According to r2SCAN+rVV10, Li2PaBr6 [P-31m] has a net magnetic moment of the monolayer of 1 μB per formula unit, a vertical distance between the top and bottom atoms of a layer of 3.11 Å, a layer strain upon isolation from the bulk of 0.2 %, a repeat distance per layer in the bulk of 6.32 Å and a closest interlayer contact distance of 3.89 Å.

According to r2SCAN+rVV10, Ba4InO [Cmcm] has a net magnetic moment of the monolayer of 1.01 μB per formula unit, a vertical distance between the top and bottom atoms of a layer of 7.66 Å, a repeat distance per layer in the bulk of 10.11 Å and a closest interlayer contact distance of 3.89 Å.